Computed values

According to r²SCAN+rVV10, NbV2Te6 [C2/m] has a density of 6.61 g/cm³.